Calculated properties

formula & symmetry & case & theory & remark & result \\
\hline
CuNpI$_6$ & C2/m & - & r²SCAN+U+rVV10 & - & magnetic moment on the copper atom -0.29 Bohr magnetons; magnetic moment on the neptunium atom 3.14 Bohr magnetons \\
Hf$_3$Pt$_{12}$Zn & P4/mmm & - & DFT (r2SCAN) & - & L* value 81; a* 3; b* (CIELAB color) 0.00; colour coordinate C* (CIELAB) 3 \\
NaSmS2 & R-3m & - & DFT (r2SCAN) & - & average net Bader charge per Na atom 0.87 e; average net Bader charge per Sm atom 1.95 e; average net Bader charge per S atom -1.41 e \\
AlInP$_2$(100) (P$\bar{4}$m2) [zincblende (110)]/SrZrO$_3$(110) (Pm$\bar{3}$m) & - & - & r²SCAN+rVV10 & - & work of separation 2.00 J m⁻²; closest atomic contact across the interface 1.78 angstrom; interface dipole potential 1.99 eV \\
Ra$_2$CdSeO$_6$ & Fm$\bar{3}$m & - & hybrid DFT (HSE06) & - & incompressibility 121 GPa \\
Hf$_2$CoAl$_3$ & Cmmm & - & DFT-PBEsol & - & cell volume per atom 16.2 Å³ per atom \\
ScPdGa$_5$ & P4/mmm & neutral antisite scandium on the palladium sublattice, simulation box of 28 atoms & r²SCAN+rVV10 & - & density of electronic states g(E) within roughly 0.4 eV on either side of the Fermi level 0.343 states/eV per atom \\
VPd$_7$ & I4/mmm & - & DFT-PBEsol & - & formation energy from the elements -0.18 eV/atom \\
PrAuSn & P63mc & - & r²SCAN + spin-orbit coupling & The undoped crystal's own electrons and holes change the coefficient by 10 μV/K or more up to 10²⁰ per cm³ at 300 K, up to 10²⁰ at 600 K and up to 10²⁰ at 900 K, and the second set's often at heavier doping and lower temperature too. Those values, of which some even have their sign reversed, hang on the overlap, and on giving electrons and holes the same relaxation time. r2SCAN can close a real gap. In the DFT code and without spin-orbit coupling, HSE06 gives these bands no gap & Seebeck coefficient at zero doping and 300 K with 1/τ(E) ∝ DOS(E) 108 μV K⁻¹; Seebeck coefficient at zero doping and 600 K with 1/τ(E) ∝ DOS(E) 62 μV K⁻¹; Seebeck coefficient at zero doping and 900 K with 1/τ(E) ∝ DOS(E) 37 μV K⁻¹ \\
AgCr$_2$O$_6$ & P$\bar{1}$ & - & r²SCAN+U & - & effective electron mass at 9° to the [1$\bar{1}$0] direction 3.0 m0; electron effective mass along a direction 24° from the reciprocal axis c* 5.2 m0; effective electron mass at 13° to the [111] direction 14 m0 \\
half-Heusler ZrCoBi & - & - & DFT (r2SCAN) & - & E_above_hull 0.0 meV per atom; cohesive energy 4.65 eV/atom; crystal density 10.09 g/cm3; DFT+SOC formation energy -0.375 eV/atom \\
BaFeF$_4$ & Cmc2$_1$ & double counting: following, bands: pbesol, kelvin: 600 & PBEsol+DMFT at 600 K with no U on the anions & - & magnetic-ion character at the poorer band edge in DMFT, set to 0 if gapless or if a wide band determines the gap 48 % \\